DFT results

When Pb₂TeO₅ (C2/c) is calculated with HSE06 hybrid DFT, the calculated band gap is 3.37 eV.

We ran r2SCAN meta-GGA on betaII-lithium zinc silicate(110) (top layer Zn, then O, from the bulk band edges) and found that its surface ionisation energy is 6.32 eV.

We ran r2SCAN+U+rVV10 on Ag₃CrCl₇ (Cm) and found that its calculated band gap is 0.00 eV.

We ran BEEF-vdW on the (110) surface of quaternary Heusler CrFeCoGe (F-43m) (4.0 Å film) (remark: doubtful) and found that its DOS near E_F (about ±0.2 eV) is 1.059 states/eV per atom, its spin polarization P close to the Fermi level is 48.21 % and its maximum spin magnetic moment on a single atom is 2.526 Bohr magnetons.

We ran HSE06 with spin–orbit coupling on GaAs/Zn0.6875Mg0.3125S0.3125Se0.6875 on GaAs(110) and found that its barrier height for holes going from GaAs to Zn₀.₆₈₇₅Mg₀.₃₁₂₅S₀.₃₁₂₅Se₀.₆₈₇₅ is 1.377 eV, its calculated bandgap of GaAs is 1.304 eV and its calculated bandgap of Zn₀.₆₈₇₅Mg₀.₃₁₂₅S₀.₃₁₂₅Se₀.₆₈₇₅ is 2.807 eV.

When Ge on Si's site in amorphous Si4O5N2 is calculated with HSE06 hybrid DFT (remark: this method missed its lab check in oxides; a learned potential made the glass; HSE06 spreads holes too much in silica; often inside a band), the σ[ε_vert(-1→-2) − E_VBM] over sites is 0.87 eV.

We ran r2SCAN meta-GGA on NaAlO2 (Pna21) and found that its VB1–VB2 splitting is 0.00 eV.

When Mo(110) on Ti-ended TiB2(0001) (aluminium diboride structure) is calculated with r2SCAN+rVV10, the ideal work of separation is 5.71 J/m^2, the interfacial work of adhesion (bounded above by 2γ of the metal) is 5.71 J/m^2, the Young's contact angle is 46 degrees and the interface distance d_int is 2.32 Å.

We ran r2SCAN meta-GGA on Y5BiP4 (R-3m) and found that its shear modulus G is 53.0 GPa, its elastic modulus is 131 GPa, its Poisson's ratio σ is 0.24, its ρ_calc is 5.29 g cm⁻³, its bulk modulus is 83.3 GPa and its elastic anisotropy index Aᵁ is 0.52.

When R3̄m Ca₂AsI (101̄4)/Pm3̄m RbAu (110) is calculated with r2SCAN+rVV10, the ideal work of separation is 0.46 J/m^2, the minimum atom–atom distance between film and substrate is 2.95 Å and the interfacial dipole is 0.79 eV.

We ran r2SCAN meta-GGA on a substitutionally disordered alloy of SrRu₀.₇₅Hf₀.₂₅O₃ (I4/mcm) (remark: The cell didn't keep the structure that is given, since the atoms of one kind of site moved 0.23 Å together, so its values are those of a distorted form) and found that its mixing energy is -4.9 meV/atom, its regular-solution coefficient of the mixing energy is -0.130 eV per shared site, its net spin magnetic moment per atom is 0.30 μ_B/atom, its ρ_calc is 6.80 g cm⁻³ and its relative excess volume V^E/V_Vegard is 0.0 %.

We ran r2SCAN meta-GGA on AgMg2GaS4 (I-42m) and found that its maximum Pockels coefficient r_max is 1.28 pm/V, its (n³r)_max is 13.6 pm/V and its largest electro-optic n³r normalised to the permittivity along the field is 1.87 pm/V.

Experiment gives MoN (phase not stated) a work function of 5.33 eV (capacitor top electrode material). We ran r2SCAN meta-GGA on δ-molybdenum mononitride(101̄0) (P6₃mc) (top layer 2 N, then Mo) and found that its work function Φ is 4.33 eV.

When WSi2 (I4/mmm) is measured, the formation enthalpy is -92 kJ/mol (MoSi2-type, C11b, 298 K). When tetragonal WSi2 (I4/mmm) is calculated with the RPA on formation and cohesion (on r2SCAN's orbitals), the RPA atomization energy per atom is 6.07 eV per atom and the RPA formation energy is -0.288 eV per atom.

When a magnesium-for-indium substitution in ScInO₃ (R3̄) (defect formation energy minimized over growth conditions) is calculated with r2SCAN with HSE06 band edges (remark: further charges may be stable), the E_form at the VBM (q = +1) is 2.73 eV, the E_form at the VBM (q = 0) is 1.76 eV and the E_form at the VBM (q = -1) is 2.80 eV.

We ran HSE06 hybrid DFT on RbIn₃S₅ (P2/m) and found that its calculated band gap is 2.11 eV.

We ran r2SCAN meta-GGA on Y₃Rh₂Ga₄ (C2/m) and found that its bare plasma frequency ω_pl is 3.74 eV, its root-mean-square Fermi velocity is 4.30 ×10⁵ m/s, its product of resistivity and mean free path is 16.3 ×10⁻¹⁶ Ω m², its minimum plasma energy ħω_p is 2.72 eV, its largest intraband plasma frequency is 4.77 eV and its figure of merit ρλ along the optimal transport axis is 10.5 ×10⁻¹⁶ Ω m².

We ran r2SCAN meta-GGA on LaAuO3 (P21/m) and found that its vibrational free energy at 50 K is 57 meV/atom, its vibrational free energy at 100 K is 54 meV/atom, its vibrational free energy at 200 K is 42 meV/atom, its vibrational free energy at 298 K is 21 meV/atom, its vibrational free energy at 600 K is -79 meV/atom and its vibrational free energy at 1000 K is -269 meV/atom.

When Tl3PmBi2S6 (C2/m) is calculated with r2SCAN+rVV10, the electron effective mass at 7° from [101̄] is 0.17 m₀, the conduction-band effective mass along b is 0.36 m₀ and the electron effective mass at 12° from [101] is 0.38 m₀.

We ran r2SCAN meta-GGA on Hf4V3Mn5 (Amm2) and found that its elastic constant C44 is 79.6 GPa, its elastic constant C55 is 51.8 GPa and its elastic constant C66 is 53.6 GPa.

We ran r2SCAN meta-GGA on La₂Au₄Al₃ (Cmce) and found that its La 5d electron count per atom (filled states) is 2.3, its barycentre of the filled part of the La 5d band referenced to the Fermi energy is -2.70 eV, its La 4f electron count per atom (filled states) is 0.2, its barycentre of the filled part of the La 4f band referenced to the Fermi energy is -2.34 eV, its Au 5d electron count per atom (filled states) is 9.5 and its barycentre of the filled part of the Au 5d band referenced to the Fermi energy is -5.31 eV.

When Sr₂RhAuAl₄ (Amm2) is calculated with r2SCAN meta-GGA, the elastic constant C11 is 114 GPa, the elastic constant C12 is 50.3 GPa, the elastic constant C13 is 29.8 GPa, the elastic constant C22 is 142 GPa, the elastic constant C23 is 26.4 GPa and the elastic constant C33 is 78.5 GPa.

We ran r2SCAN meta-GGA on Er₃AmS₆ (P2₁/m) and found that its opposite-spin valence band edge below the VBM is 0.17 eV and its opposite-spin conduction band edge above the CBM is 1.48 eV.

We ran r2SCAN+rVV10 on Cs₂AsS₅ (P1̄) and found that its average Cs Bader charge is 0.83 e, its average As Bader charge is 1.14 e and its average S Bader charge is -0.56 e.